When Fr2Ga2Sb2O7 (space group #164) is calculated with r2SCAN, the volume of the conventional unit cell is 277.0 Å³, the number of formula units Z is 1 and the volume per atom is 21.31 Å³.